## Rb2In2(Te4O10)(TeO3)2 (P-1, No. 2), fluorine atom occupying an oxygen lattice site, 2i Wyckoff site with reduced coordinates (0.27, 0.89, 0.15)
r2SCAN with HSE06 band edges results
remark: further charges may be stable
zero-phonon energy for hole capture at a centre of charge -1: 3.11 eV
structural relaxation energy after a defect of charge -1 captures a hole: 1.04 eV
mean phonon energy ħω for hole capture at q = -1: 44 meV
Huang–Rhys factor S (lower bound, hole capture, q = -1): 23.8
classical hole capture barrier (q = -1): 1.03 eV
luminescence peak if a centre of charge -1 captures a hole radiatively: 2.07 eV

## Ti3Rh4Sn (Pmma, No. 51)
DFT (r2SCAN) results
average QTAIM atomic volume of Ti: 9.7 Å3
average QTAIM atomic volume of Rh: 19.1 Å3
average QTAIM atomic volume of Sn: 16.4 Å3

## InNbS2 (P-6m2, No. 187), (0001) slab, terminated by half a plane of In over S
DFT (r2SCAN) results
scalar surface stress ½ Tr f (positive if tensile): -1.2 N/m

## C2H5ClN6PbS (P21/c, No. 14)
r2SCAN shifted to the HSE06 gap+SOC results
long-wavelength limit of the optical refractive index n∞: 1.98
electronic dielectric constant: 3.94
n at 589 nm: 2.05
Δn(λ → ∞): 0.098
Δn(589 nm): 0.092
Abbe's number: 18